First-principles data

r²SCAN+U predicts that Na3Li3Cu5F21 [P321] has a computed band gap of 1.8 eV.

r²SCAN predicts that SrMg4Cu2 [P42/mnm] has a field gradient Vzz (Sr) of -0.97 ×10²¹ V/m², a field gradient's asymmetry (Sr) of 0.41, a quadrupole coupling size (Sr) of 7.16 MHz, a highest NQR line (Sr) of 1.18 MHz, a field gradient Vzz (Mg) of 0.79 ×10²¹ V/m² and a field gradient's asymmetry (Mg) of 0.84.